First-principles data

r²SCAN predicts that Ba₂PdZn₃Ga₄ [No. 115] has an energy above hull of 53 meV/atom, a cohesive energy of 2.84 eV/atom, a states at Fermi level of 0.39 per eV per atom, an unenhanced Sommerfeld coefficient of 9.1 mJ/(mol K²) and a density of 6.50 g/cm³.
r²SCAN predicts that LaRu₂GeP [No. 107] has an energy above hull of 0.0 meV/atom, a cohesive energy of 5.73 eV/atom, a states at Fermi level of 0.46 per eV per atom, an unenhanced Sommerfeld coefficient of 5.45 mJ/(mol K²) and a density of 8.23 g/cm³.